## Ba<sub>3</sub>In<sub>2</sub>O<sub>5</sub>Cl<sub>2</sub> [I4/mmm], electrons
HSE06 + SOC results
600 K Seebeck coefficient when doped to 1e+18 carriers per cubic centimeter: -455 μV/K
600 K Seebeck coefficient when doped to 1e+19 carriers per cubic centimeter: -262 μV/K
600 K Seebeck coefficient when doped to 1e+20 carriers per cubic centimeter: -99 μV/K

## Mo3Rh2Pt2 [P-1]
DFT (r2SCAN) results
ω<sub>p</sub>: 4.51 eV
RMS Fermi velocity: 3.89 ×10⁵ m/s
ρλ: 10.5 ×10⁻¹⁶ Ω m²
lowest plasma frequency ω<sub>p</sub>: 3.78 eV
maximum plasma frequency: 4.91 eV
resistivity × MFP along the best axis: 8.70 ×10⁻¹⁶ Ω m²

## DyAlO<sub>3</sub> perovskite, at a temperature of 300 K
DFT (r2SCAN) results
a-axis lattice thermal conductivity of a single 100 nm grain: 5.5 W/(m·K)
b-axis κ<sub>ph</sub> within one 100 nm crystallite: 6.8 W/(m·K)
grain-interior phonon thermal conductivity parallel to c at 100 nm grain size: 6.3 W/(m·K)

## RbBe<sub>2</sub>(BO<sub>3</sub>)F<sub>2</sub> [R-3c], holes
HSE06 + SOC results
600 K Seebeck coefficient when doped to 1e+18 carriers per cubic centimeter: 778 μV/K
600 K Seebeck coefficient when doped to 1e+19 carriers per cubic centimeter: 579 μV/K
600 K Seebeck coefficient when doped to 1e+20 carriers per cubic centimeter: 381 μV/K
600 K Seebeck coefficient when doped to 1e+21 carriers per cubic centimeter: 185 μV/K

## InVO2 [C2/m]
r2SCAN+U results
worst-axis ρ<sub>0λ</sub>: 726 ×10⁻¹⁶ Ω m²

## Ba2TiO4 [P21/c]
DFT (r2SCAN) results
elastic stiffness C11: 105 GPa
elastic stiffness C12: 44.4 GPa
elastic stiffness C13: 47.3 GPa
elastic stiffness C22: 140 GPa
elastic stiffness C23: 45.3 GPa
elastic stiffness C33: 113 GPa

## Mg<sub>3</sub>Ir<sub>2</sub>P<sub>2</sub> [Cmcm]
Eliashberg theory (on r2SCAN's linear response, with PBEsol's spin-orbit correction) results
r2SCAN electronic specific heat coefficient γ, including any spin-orbit correction: 4.98 mJ/(mol K²)
anisotropic Eliashberg Tc with the r2SCAN functional (incl. SOC correction, if any): 0.0 K
electron-phonon coupling constant: 0.35
superconducting critical temperature T<sub>c</sub> (isotropic Migdal–Eliashberg, r2SCAN, with any spin–orbit coupling correction): 0.0 K
electron–phonon coupling constant times mean square phonon energy (r2SCAN, including any spin–orbit correction): 173 meV²
electron-phonon-coupling-weighted log-average phonon energy: 14.3 meV

## BaPtGaAl2 [I4mm]
DFT (r2SCAN) results
Ga 4p orbital occupancy per atom: 2.6
mean energy of the filled gallium 4p states measured from the Fermi level: -2.30 eV
Al 3p orbital occupancy per atom: 2.2
mean energy of the filled aluminum 3p states measured from the Fermi level: -3.24 eV

## Mg<sub>4</sub>Au<sub>2</sub>Zn [R-3m]
DFT (r2SCAN) results
V/N: 19.0 Å3/atom

## LaPtCuGe<sub>2</sub> [P4/nmm]
DFT (r2SCAN) results
elastic stiffness C11: 187 GPa
elastic stiffness C12: 68.4 GPa
elastic stiffness C13: 94.6 GPa
elastic stiffness C33: 166 GPa
elastic stiffness C44: 61.8 GPa
elastic stiffness C66: 40.6 GPa

## Pt<sub>3</sub>In/AlGaN<sub>2</sub>(0001) metal-semiconductor junction
DFT (r2SCAN) results
interfacial energy: 0.88 J/m2

## HgPbS [P3m1]
DFT (PBEsol) results
formation energy from the elements: -0.23 eV per atom